DFT results

With G0W0@r²SCAN, we obtain for corundum-type Mg$_{4}$Nb$_{2}$O$_{9}$ (gap: G0W0) a calculated smallest direct gap from G₀W₀, neglecting the electron–hole interaction of 6.09 eV.